| formula | space group | theory | result |
|---|---|---|---|
| Sc4MgCaO8 | F-43m, #216 | DFT-PBE | cell volume (56 atoms) 721.8 Å³ |
| Cu3SbS4 | Fmm2 | PET-OMat-S (machine-learned potential) | unit cell volume (Z = 4) 634.9 Å³ |
| Sn2Pt2Sc | P21/m, #11 | DFT (r2SCAN) | cell volume V (Z = 2) 206.6 Å³ |
| ZnNbTi | P63/mmc, #194 | DFT (r2SCAN) | unit cell volume 96.90 Å³; number of formula units Z 2; volume per atom 16.15 Å³ |
| diyttrium tritelluride | P-31m, #162 | DFT-PBE | unit cell volume 763.8 Å³; number of formula units Z 4 |
| Si3Ge2Sn | P3m1, #156 | DFT-PBEsol | conventional cell volume (Z = 1) 139.1 Å³ |
| Sn2Ag6Sr | P4/mmm, #123 | hybrid DFT (HSE06) | unit cell volume 201.7 Å³; number of atoms in the cell 9 |
| HgCd3Te4 | P3m1, #156 | Stillinger-Weber (force field) | volume of the unit cell 271.3 Å³; number of formula units Z 1; volume per atom 33.91 Å³ |